Simulation summary

Task: estimate the PBEsol+DMFT result for VSn4S6Se4 (P3m1, No. 156).
Answer: linear specific heat coefficient γ 81.63 mJ/(mol K²)

Q: What does r²SCAN+rVV10 give for Th2AmAs3 (Immm)?
A: The energy above the convex hull is 0.0 meV atom⁻¹, the atomization energy per atom is 5.69 eV atom⁻¹, the DOS(E_F) is 0.39 per eV per atom, the Sommerfeld parameter γ from the bare DOS at E_F is 5.46 mJ/(mol K²), the mass per unit volume is 9.57 g/cc and the ΔH_f (incl. SOC) is -1.604 eV atom⁻¹.

Task: estimate the PET-OMAD-S (machine-learned potential) result for Ga3BN4 (P-43m).
Answer: mean linear expansion coefficient α at 300 K 3.532 ppm/K, Gruneisen gamma at 300 K 0.846, constant-pressure heat capacity at 300 K 129.84 J/(mol K) and S(298.15 K) 107.84 J/(mol K)

Q: What does r2SCAN meta-GGA give for Ra2CdRuO6 (radium cadmium ruthenium oxide) (Fm-3m, No. 225)?
A: The energy above the convex hull is 0.0 meV atom⁻¹, the atomization energy per atom is 4.67 eV atom⁻¹, the DOS(E_F) is 0.51 per eV per atom, the Sommerfeld parameter γ from the bare DOS at E_F is 12.0 mJ/(mol K²), the mass per unit volume is 8.54 g/cc and the ΔH_f (incl. SOC) is -1.936 eV atom⁻¹.

Q: What does r2SCAN meta-GGA give for intermetallic Ba2Sr3In2 (C2/m, No. 12)?
A: The energy above the convex hull is 48 meV atom⁻¹, the atomization energy per atom is 2.38 eV atom⁻¹, the DOS(E_F) is 0.48 per eV per atom, the Sommerfeld parameter γ from the bare DOS at E_F is 7.91 mJ/(mol K²) and the mass per unit volume is 4.07 g/cc.

Task: estimate the r2SCAN meta-GGA result for YCu3Pd4O12 (yttrium copper palladium oxide) (Im-3, No. 204).
Answer: energy above the convex hull 51 meV atom⁻¹, atomization energy per atom 4.30 eV atom⁻¹, DOS(E_F) 0.27 per eV per atom, Sommerfeld parameter γ from the bare DOS at E_F 12.6 mJ/(mol K²) and mass per unit volume 7.10 g/cc

Q: What does r2SCAN meta-GGA give for intermetallic MgPtZn4 (P6/mmm, No. 191)?
A: The energy above the convex hull is 71 meV atom⁻¹, the atomization energy per atom is 2.55 eV atom⁻¹, the DOS(E_F) is 0.23 per eV per atom, the Sommerfeld parameter γ from the bare DOS at E_F is 3.18 mJ/(mol K²), the mass per unit volume is 9.09 g/cc and the ΔH_f (incl. SOC) is -0.322 eV atom⁻¹.

Task: estimate the PBEsol+DMFT result for ZrRhSi (Pnma).
Answer: linear specific heat coefficient γ 4.791 mJ/(mol K²)

Task: estimate the r2SCAN meta-GGA result for GaSi23 (Pm-3n).
Answer: phonon entropy at 50 K 58 J/(mol K), phonon entropy at 100 K 149 J/(mol K), phonon entropy at 200 K 355 J/(mol K), phonon entropy at 298 K 533 J/(mol K), phonon entropy at 600 K 907 J/(mol K) and phonon entropy at 1000 K 1202 J/(mol K)

Q: What does PBEsol+DMFT give for NiMoSb2 (nickel molybdenum antimonide) (P6_3/mmc, No. 194)?
A: The linear specific heat coefficient γ is 4.808 mJ/(mol K²).

Q: What does r2SCAN meta-GGA give for Ba4SrSn3O12 (barium strontium tin oxide) (Im-3m, No. 229)?
A: The energy above the convex hull is 126 meV atom⁻¹, the atomization energy per atom is 5.03 eV atom⁻¹, the DOS(E_F) is 0.53 per eV per atom, the Sommerfeld parameter γ from the bare DOS at E_F is 25.0 mJ/(mol K²), the mass per unit volume is 6.30 g/cc and the ΔH_f (incl. SOC) is -2.336 eV atom⁻¹.

Task: estimate the PBEsol+DMFT result for Co3PtN (cobalt platinum nitride) (Pm-3m, No. 221) (-1% biaxial strain in the (001) plane).
Answer: linear specific heat coefficient γ 89.35 mJ/(mol K²)

Q: What does r2SCAN meta-GGA give for Au3In with 7 of 18 Au atoms replaced by Ni (remark: it fails the test of stability)?
A: The volume change on formation from the elements is -8.65 %, the formation enthalpy is -0.0829 eV/atom and the reaction energy for formation from competing phases is 0.055 eV/atom.

Task: estimate the r2SCAN meta-GGA result for amorphous B17Ni50W33 (remark: a learned potential made the glass).
Answer: Fermi-level density of states 0.67 per eV per atom and γ_bare 1.9 ×10⁻⁴ k_B/K per atom

Q: What does a learned potential, quasi-harmonic to first order, at constant pressure, on a structure that the potential relaxed and DFT didn't give for Sr2AuBi (Fm-3m)?
A: The MLIP-predicted specific heat at constant pressure at 300 K is 101.2 J/(mol K).

Q: What does PBEsol+DMFT give for intermetallic Co3Ag4Cu (P2/m, No. 10)?
A: The linear specific heat coefficient γ is 268.24 mJ/(mol K²).

Q: What does r²SCAN+rVV10 give for PdAuF6 (palladium gold fluoride) (P-1, No. 2)?
A: The phonon entropy at 50 K is 24.8 J/(mol K), the phonon entropy at 100 K is 68.8 J/(mol K), the phonon entropy at 200 K is 148.0 J/(mol K), the phonon entropy at 298 K is 210.4 J/(mol K), the phonon entropy at 600 K is 336.0 J/(mol K) and the phonon entropy at 1000 K is 435.2 J/(mol K).

Q: What does r2SCAN meta-GGA give for intermetallic Hf2Zr3In (Pmc2_1, No. 26)?
A: The energy above the convex hull is 85 meV atom⁻¹, the atomization energy per atom is 5.48 eV atom⁻¹, the DOS(E_F) is 0.93 per eV per atom, the Sommerfeld parameter γ from the bare DOS at E_F is 13.08 mJ/(mol K²), the mass per unit volume is 9.07 g/cc and the ΔH_f (incl. SOC) is -0.117 eV atom⁻¹.

Q: What does r2SCAN meta-GGA give for Ag3In co-doped with Cu (2 of 15 Ag sites) and Sn (2 of 5 In sites)?
A: The volume change on formation from the elements is -5.73 %, the formation enthalpy is 0.00403 eV/atom and the reaction energy for formation from competing phases is 0.041 eV/atom.

Q: What does PBEsol+DMFT give for C16H24I4CuN2 (C2, No. 5) (remark: doubtful: the run may have ended in a false, metastable or unconverged electronic or spin state)?
A: The linear specific heat coefficient γ is 39.62 mJ/(mol K²).

Task: estimate the r2SCAN meta-GGA result for AuInO2 (gold indium oxide) (R-3m, No. 166).
Answer: heat capacity at constant volume (50 K) 24.8 J/(mol K), heat capacity at constant volume (100 K) 42.8 J/(mol K), heat capacity at constant volume (200 K) 68.0 J/(mol K), heat capacity at constant volume (298 K) 81.6 J/(mol K), heat capacity at constant volume (600 K) 94.4 J/(mol K) and heat capacity at constant volume (1000 K) 97.6 J/(mol K)

Q: What does PBEsol+DMFT give for intermetallic Co3Ni (P-6m2, No. 187) (+1% biaxial strain in the (0001) plane)?
A: The linear specific heat coefficient γ is 57.16 mJ/(mol K²).

Task: estimate the r2SCAN meta-GGA result for intermetallic In2Sn (C2/m, No. 12).
Answer: atomization energy per atom 2.64 eV atom⁻¹, DOS(E_F) 0.44 per eV per atom, Sommerfeld parameter γ from the bare DOS at E_F 3.12 mJ/(mol K²), mass per unit volume 7.05 g/cc and ΔH_f (incl. SOC) 0.048 eV atom⁻¹

Task: estimate the r²SCAN+rVV10 result for V2CS2 (R-3m, No. 166).
Answer: energy above the convex hull 187 meV atom⁻¹, atomization energy per atom 5.63 eV atom⁻¹, DOS(E_F) 0.31 per eV per atom, Sommerfeld parameter γ from the bare DOS at E_F 3.70 mJ/(mol K²) and mass per unit volume 4.32 g/cc